Ni2MoO6 (P-3) | r2SCAN+U | crystal density 4.39 g/cm3 | energy above the lowest-energy combination of other phases 54 meV/atom
ThAgNTe (P4/nmm) | DFT-r2SCAN | crystal density 9.01 g/cm3 | energy above the lowest-energy combination of other phases -3 meV/atom | cohesive energy (E_coh) 5.31 eV/atom
Ta4ZrN (I4/mmm) | DFT-r2SCAN | crystal density 13.95 g/cm3 | energy above the lowest-energy combination of other phases 15 meV/atom | cohesive energy (E_coh) 7.69 eV/atom | D(E_F) 0.76 per eV per atom
RhMn2Ti3 (P-3m1) | DFT-r2SCAN | crystal density 7.21 g/cm3 | energy above the lowest-energy combination of other phases 30 meV/atom | cohesive energy (E_coh) 4.73 eV/atom | D(E_F) 0.38 per eV per atom
VSnO2 (Pc) | r2SCAN+U+rVV10 | crystal density 5.83 g/cm3 | energy above the lowest-energy combination of other phases 57 meV/atom | D(E_F) 0.09 per eV per atom
amorphous P10Te64Se26 | r2SCAN+rVV10 (remark: a learned potential made the glass) | volumetric mass density 5.15 g/cm3
Bi2LiK2Rb3 (R-3m) | DFT-HSE06 | crystal density 3.734 g/cm3 | avg. NN distance r_NN 3.365 Å | length of lattice vector a 6.242 Å | unit-cell parameter c 30.03 Å | average distance from the Bi site to the atoms in its nearest-neighbour shell 2.703 Å
BaSrNi (C2/m) | r2SCAN+rVV10 | crystal density 3.94 g/cm3
Ni3Pd (I4/mmm) | DFT-r2SCAN | crystal density 9.99 g/cm3
Mo2Nb2Ta (Cmcm) | DFT-r2SCAN | crystal density 10.97 g/cm3 | energy above the lowest-energy combination of other phases 9 meV/atom | cohesive energy (E_coh) 6.55 eV/atom | D(E_F) 0.75 per eV per atom
Co4Si3 (R3c) | DFT-r2SCAN | crystal density 6.95 g/cm3 | energy above the lowest-energy combination of other phases 178 meV/atom | cohesive energy (E_coh) 4.93 eV/atom | D(E_F) 0.46 per eV per atom
amorphous Hf60Ti40 oxide | r2SCAN+rVV10 (remark: a learned potential made the glass) | mass per unit volume 7.339 g/cm3 | modulus of elasticity in tension 137.531 GPa | mean coordination of the cations 6.110 | average bond length 2.041 Å | formation energy per atom (E_form) -3.556 eV/atom
chromium(III) arsenite (Pnma) | r2SCAN+U | crystal density 5.50 g/cm3 | energy above the lowest-energy combination of other phases 149 meV/atom
AuAgSr2PSb (Cm) | DFT-r2SCAN | crystal density 6.748 g/cm3 | avg. NN distance r_NN 2.860 Å | length of lattice vector a 18.86 Å | b 4.587 Å | unit-cell parameter c 7.931 Å | conventional unit cell angle β 114.8 °
ZrAgKTe3 (Cmcm) | r2SCAN+rVV10 | crystal density 5.73 g/cm3 | energy above the lowest-energy combination of other phases 35 meV/atom | cohesive energy (E_coh) 3.84 eV/atom
glassy Si0.57Y0.27Zr0.16O1.86 | r2SCAN+rVV10 (remark: a learned potential made the glass) | volumetric mass density 3.65 g/cm3
ZnMg2P2 (P3m1) | DFT-r2SCAN | crystal density 3.21 g/cm3 | energy above the lowest-energy combination of other phases 14 meV/atom | cohesive energy (E_coh) 2.98 eV/atom
glassy Ge0.28Se0.49S0.23 | r2SCAN+rVV10 (remark: a learned potential made the glass) | volumetric mass density 3.64 g/cm3
α-PbMgNa2 | optB86b-vdW | crystal density 4.04 g/cm3 | energy above the lowest-energy combination of other phases -18 meV/atom | D(E_F) 0.05 per eV per atom
orthorhombic TiGd2O5 | DFT-r2SCAN | crystal density 6.60 g/cm3 | energy above the lowest-energy combination of other phases -33 meV/atom | cohesive energy (E_coh) 7.03 eV/atom
Zn3Au2Cu9Pd2Sb2 (P-3m1) | DFT-r2SCAN | crystal density 10.51 g/cm3 | energy above the lowest-energy combination of other phases 94 meV/atom | cohesive energy (E_coh) 3.38 eV/atom | D(E_F) 0.24 per eV per atom
Ga8InZn6 (R-3) | DFT-r2SCAN | crystal density 6.68 g/cm3
C2N2O3 (Pnma) | r2SCAN+D3(BJ) | crystal density 1.720 g/cm3 | avg. NN distance r_NN 1.242 Å | length of lattice vector a 7.187 Å | b 12.19 Å | unit-cell parameter c 4.409 Å | average distance from the O site to the atoms in its nearest-neighbour shell 1.384 Å
antifluorite beryllium carbide | r2SCAN+rVV10 | crystal density 2.48 g/cm3 | energy above the lowest-energy combination of other phases -297 meV/atom | cohesive energy (E_coh) 5.46 eV/atom; vs observed: density 2.44 g/cm³ (given as specific gravity), cohesive energy 5.12 eV per atom (cubic, atomization energy from thermochemical data at 298 K)
PbBi2Si3O9(TeO3) (P213) | DFT-r2SCAN | crystal density 6.28 g/cm3 | energy above the lowest-energy combination of other phases 25 meV/atom | cohesive energy (E_coh) 5.14 eV/atom
amorphous Ge30Sb13Se44.5S12.5 | a learned potential | density (d) 4.420 g/cm3 | atomic number density 34.678 atoms/nm³ | average number of nearest neighbors per atom 2.799
HgSr2SbO6 (C2/m) | r2SCAN+rVV10 | crystal density 6.94 g/cm3 | energy above the lowest-energy combination of other phases 92 meV/atom | cohesive energy (E_coh) 4.44 eV/atom
non-crystalline As₁₁Ge₁₁Se₆₂Te₁₆ | r2SCAN+rVV10 (remark: a learned potential made the glass) | volumetric mass density 4.56 g/cm3
TiY2O5 (C2/m), ISPIN = 1 | DFT-r2SCAN | crystal density 4.87 g/cm3 | cohesive energy (E_coh) 7.12 eV/atom
WTiN3 (Cmcm), ISPIN = 1 | DFT-r2SCAN | crystal density 8.07 g/cm3 | cohesive energy (E_coh) 6.28 eV/atom | D(E_F) 0.088 per eV per atom
SnPd2Ca2 (C2/c) | DFT-r2SCAN | crystal density 5.99 g/cm3 | energy above the lowest-energy combination of other phases -8 meV/atom | cohesive energy (E_coh) 3.94 eV/atom | D(E_F) 0.63 per eV per atom
BeIrMn3 (P4mm) | DFT-r2SCAN | crystal density 9.20 g/cm3 | energy above the lowest-energy combination of other phases 784 meV/atom | cohesive energy (E_coh) 3.71 eV/atom | D(E_F) 0.51 per eV per atom